Simulation summary

At the r2SCAN meta-GGA level, Fe2Ge (Pnma) (remark: metallic, and in good metals electrons carry most of the heat) shows a ratio of bulk modulus to shear modulus of 2.32, a longitudinal elastic wave velocity (vl) of 4.67 km/s, a shear wave velocity of 2.44 km/s, a mean acoustic wave velocity of 2.73 km/s, a Debye temperature (ΘD) of 348 K and a minimum lattice contribution to the thermal conductivity of 0.98 W m-1 K-1.
At the r²SCAN+rVV10 with HSE06 band edges level, a film of Se(10-10) on rhombohedral MoS2(0001) shows a valence band offset Ev(Se) − Ev(MoS2) of 0.349 eV and a conduction band offset Ec(Se) − Ec(MoS2) of 0.514 eV.
According to r2SCAN meta-GGA, Ta4Al3 (P6/mmm) has a DOS at the Fermi level (SOC included) of 0.60 per eV per atom and a cohesive energy per atom with spin-orbit coupling (SOC) of 6.10 eV/atom.
According to r2SCAN meta-GGA, Sr2MgZn3Al4 (P-4m2) has an unscreened Drude plasma frequency ħω_p of 5.39 eV, a smallest eigenvalue of the unscreened plasma frequency tensor of 5.10 eV, a position of the lowest plasmon resonance of 12.05 eV, a −ε1/ε2 at 633 nm of 0.17, a solar absorptivity of the opaque material of 38 % and a daylight transmission at 10 nm thickness of 24 %.
According to r²SCAN+rVV10, MgCr2Te4 (Fd-3m) (for T = 300 K) has a κ_lat of 8.0 W m-1 K-1, a kL (no isotope scattering) of 8.3 W m-1 K-1, a lattice thermal conductivity including grain-boundary scattering (100 nm grains) of 3.6 W m-1 K-1, a phonon thermal diffusivity of 5.7 mm²/s, an isochoric heat capacity per unit volume of 1.42 MJ/(m³ K) and a heat-capacity-weighted phonon–phonon linewidth in per cent of frequency of 0.53.
At the r2SCAN meta-GGA level, (Al,Sc)Ox-inserted amorphous SiO2/HfO2 (inserted cations: 75% Al, 25% Sc) (remark: a learned potential made the glass) shows a threshold voltage shift ΔVth of 0.098 V, an added thickness of 1.99 Å and an energy per cation relative to the crystalline oxide of 0.401 eV.
At the r²SCAN+rVV10 level, UO2 (Fm-3m) (remark: in its own antiferromagnetic order) shows a net magnetization of 0.00 μB per atom.
According to r²SCAN+rVV10 with HSE06 band edges, a film of Si(111) on cubic C(111) has a conduction band offset Ec(Si) − Ec(C) of -3.25 eV. In experiments on C on Si, the Schottky barrier for electrons is 0.54 eV (n-type Si, graphite contact, approximate).